First-principles data

formula	space group	method	electron count per formula unit in the interstitial region
Au2 In1 Sr6	Immm	DFT (r2SCAN)	0.60
Sr6GeN2	C2/m	r2SCAN+rVV10	0.42
Bi1 La7 S5	Cmcm	r2SCAN+rVV10	0.02
Ir1 La4 Mg1	F4̄3m	DFT (r2SCAN)	0.16
Pd2 Pt1 Y5	I4/mcm	DFT (r2SCAN)	0.02
Mg1 Zr5	Cmmm	DFT (r2SCAN)	0.12
Al1 La12 Ni6	Im3̄	DFT (r2SCAN)	0.49
Co5 Mg1 Sc12	Immm	DFT (r2SCAN)	1.17
CaLaY14	Amm2	DFT (r2SCAN)	0.64
Y4CO	P2/m	r2SCAN+rVV10	0.25
Mg6ZrSn	Amm2	DFT (r2SCAN)	0.65
Hf8 Mg1	I4/mmm	DFT (r2SCAN)	0.15